Computed values

NbCrNi [Amm2] / r2SCAN / average volume of niobium atoms by Bader partitioning: 15.1 Å³ / average volume of chromium atoms by Bader partitioning: 12.3 Å³ / average volume of nickel atoms by Bader partitioning: 13.3 Å³
RbBe2P3O10 [C2/c], F on O's site, site 8f at 0.17 0.07 0.86, in the growth that favours it most / r2SCAN with HSE06 band edges / formation energy at the VBM for charge state +1: -2.51 eV / formation energy at the VBM for charge state 0: 2.51 eV / formation energy at the VBM for charge state -1: 6.61 eV
PtFr2F6 [P-3m1] / r2SCAN / principal component of the electric field gradient at the francium site: 6.45 ×10²¹ V/m² / Fr quadrupolar asymmetry parameter ηQ: 0.00 / principal component of the electric field gradient at the fluorine site: 21.4 ×10²¹ V/m² / F quadrupolar asymmetry parameter ηQ: 0.04
Ti11Ba2O24 [P1] / r2SCAN / formation energy relative to the convex hull: 29 meV atom⁻¹ / cohesive energy per atom: 6.68 eV atom⁻¹ / density: 4.37 g cm⁻³
Zn2Cu3La [Cmmm] / r2SCAN / ratio of absorption cross-section to particle volume for a small sphere suspended in water at wavelengths of 400 to 700 nm: 26 μm²/μm³ / ratio of absorption cross-section to particle volume for a small sphere suspended in water at wavelengths of 700 to 1350 nm: 3.1 μm²/μm³
Al2Ca5P6 [Pbam] / r2SCAN / formation energy relative to the convex hull: 12 meV atom⁻¹ / cohesive energy per atom: 4.13 eV atom⁻¹ / density: 2.56 g cm⁻³
CoNi2Cu [I4/mmm], (100) surface, 5.2 Å film / LDA / electron work function: 5.06 eV
PbTi3O7 [P21/m], Pb vacancy, in the growth that favours it most / r2SCAN with HSE06 band edges / defect formation energy at mid-gap: 0.85 eV